Simulation summary

formula, space group, method, result
CsBe4P2As, P4/mmm, PET-MAD-S 1.6 (machine-learned potential), volume of the unit cell 141.7 Å³; number of formula units Z 1
orthorhombic InAsO4, Cmmm, GGA-PBEsol, conventional cell volume (Z = 2) 133.8 Å³
rhombohedral Pt5Ag3, R-3m, GGA-PBEsol, cell volume (hexagonal axes) 370.6 Å³; number of atoms in the cell 24
Li2Ca4AgCd, R-3m, GGA-PBEsol, "conventional cell volume (hexagonal axes, Z = 3) 645.1 Å³; volume per atom 26.88 Å³"